Computed values

formula & space group & functional & remark & result \\
\hline
UPdSb & P63/mmc & r²SCAN+rVV10 & - & unit cell volume (Z = 2) 139.6 Å³ \\
Y4Fe4InGa & C2/m & DFT (PBEsol) & - & conventional cell volume 387.4 Å³; number of formula units Z 2; volume per atom 19.37 Å³ \\
Ca2Ni6P5 & I4/mmm & r2SCAN meta-GGA & - & conventional cell volume 350.7 Å³; number of atoms in the cell 26 \\
Fe2Co3Ni & C2/m & PET-OMat-S (machine-learned potential) & - & conventional cell volume 133.8 Å³; number of formula units Z 2 \\
Zn5HgTe6 & P1 & DFT (PBEsol) & - & unit cell volume 312.2 Å³; number of atoms in the cell 12; volume per atom 26.02 Å³ \\
Cu2GeTe3 & Imm2 & DFT-LDA & - & volume of the conventional unit cell (Z = 2) 307.2 Å³ \\
BaGaGeH & P3m1 & r2SCAN meta-GGA & - & conventional cell volume 85.16 Å³; number of formula units Z 1 \\
Hg2SSe & P3m1 & PET-MAD-S 1.6 (machine-learned potential) & - & volume of the conventional unit cell 111.8 Å³; number of atoms in the cell 4 \\
MnFeF6 & R-3 & DFT (PBEsol) & not the ground state & unit cell volume (hexagonal axes, 24 atoms) 328.6 Å³ \\
Ca2HgAsP & Cmc21 & r2SCAN meta-GGA & - & cell volume 485.6 Å³; number of formula units Z 4 \\
K3SrCaY3Mn4O16 & Cm & r2SCAN meta-GGA & - & conventional cell volume (Z = 2) 695.5 Å³ \\
Ca4N4ClF & C2 & SevenNet-l3i5 (machine-learned potential) & - & cell volume V 334.1 Å³; number of atoms in the cell 20; volume per atom 16.71 Å³ \\
Ca2Ir2Ga & Immm & r2SCAN meta-GGA & - & unit cell volume (10 atoms) 203.9 Å³ \\
Fe3CoPt3 & Cm & DFT (PBEsol) & - & cell volume V 182.4 Å³; number of formula units Z 2 \\
Ti5Ge3C & P63/mcm & r2SCAN meta-GGA & - & unit cell volume (Z = 2) 259.8 Å³ \\
SrPtTeO6 & P312 & MACE-MPA-0 (machine-learned potential) & - & conventional cell volume (9 atoms) 133.5 Å³ \\
L12 Pt3Zn & Pm-3m & DFT (PBE) & - & cell volume V (4 atoms) 60.60 Å³ \\
Hg4Se3Te & P3m1 & PBEsol+D3(BJ) & - & volume of the conventional unit cell 235.4 Å³; number of formula units Z 1 \\
AsSBr & P-1 & PET-OMat-S+D3(BJ) (machine-learned potential) & - & conventional cell volume 149.6 Å³; number of formula units Z 2 \\
C4H7N3O2S & P2/c & r²SCAN+rVV10 & - & volume of the unit cell (68 atoms) 627.0 Å³ \\
BaCa2PSb & P4mm & HSE06 hybrid DFT & - & unit cell volume (5 atoms) 191.5 Å³ \\
NiPd7Al8 & Cm & DFT (PBEsol) & - & unit cell volume 473.7 Å³; number of atoms in the cell 32; volume per atom 14.80 Å³ \\
HfBeBi & P4/nmm & r²SCAN+rVV10 & - & conventional cell volume (Z = 2) 127.3 Å³ \\
Th2S3 & Pnma & MACE-MPA-0 (a learned potential that was trained on PBE), at its own relaxed structure and not DFT's & - & unit cell volume 464.6 Å³; number of atoms in the cell 20 \\
YSi5 & Pm & r2SCAN meta-GGA & - & cell volume (72 atoms) 1474 Å³; volume per atom 20.47 Å³ \\
Zr2NiAs2 & P63/mmc & r2SCAN meta-GGA & - & unit cell volume (Z = 2) 175.1 Å³ \\
tetragonal YOCl & P4/nmm & r²SCAN+rVV10 & - & cell volume V 99.96 Å³; number of formula units Z 2; volume per atom 16.66 Å³ \\
Sr2NiAgSi6 & Amm2 & r2SCAN meta-GGA & - & volume of the unit cell 368.6 Å³; number of atoms in the cell 20 \\
CaRh3GaGe & P-6m2 & optB88-vdW & - & unit cell volume (Z = 1) 104.6 Å³ \\
BePb4SSe4 & I4mm & rev-vdW-DF2 & - & unit cell volume 535.6 Å³; number of formula units Z 2; volume per atom 26.78 Å³ \\
SiSe2 & I-42d & DFT (PBE) & - & cell volume V (Z = 4) 329.3 Å³ \\
Cr5NbC6 & Pmmm & DFT (PBEsol) & - & volume of the conventional unit cell (12 atoms) 105.3 Å³ \\